DFT results

According to r2SCAN+D3(BJ), C14H16Cu2N8S4 [P-1, no. 2] (at 0.5 GPa) (remark: without LO-TO splitting) has an ω_max(Γ) of 3614 1/cm. At the PBEsol level, IrGa2 [P-62m, no. 189] (remark: without LO-TO splitting) shows an ω_max(Γ) of 256 1/cm. According to MACE-MPA-0+D3(BJ) (machine-learned potential), Sb4Se3 [R-3m, no. 166] (remark: without LO-TO splitting) has an ω_max(Γ) of 177 1/cm. At the r2SCAN+rVV10 level, C2H12N6O8S2Zn [I-42d, no. 122] (remark: has imaginary modes; without LO-TO splitting) shows an ω_max(Γ) of 3655 1/cm.